Q: What does r²SCAN give for cubic Li-Hg-In compound Li₂HgIn [Fm3̄m]?
A: The volume is 18.3 Å³/atom.

Task: estimate the MS2 result for a 2D sheet of Tl₄H₃F.
Answer: E_form -0.04 eV/atom

Task: estimate the PBE+D3(BJ) result for a 2D sheet of monoclinic LuTaS₂Se₂ [Pm] (N = 2 layers).
Answer: mean NN distance 2.525 Å, vertical height h between the lowest and highest atoms 8.934 Å and average interlayer spacing 5.853 Å

Q: What does PBE give for hexagonal Hf-Be compound HfBe₂ [P6/mmm]?
A: The volumetric mass density is 8.29 g/cc, the energy above the lowest-energy combination of other phases is 12 meV/atom, the atomisation energy per atom is 4.79 eV/atom and the DOS(E_F) is 0.54 per eV per atom.
Measurements on it find a density of 8.322 g/cm³ (X-ray density).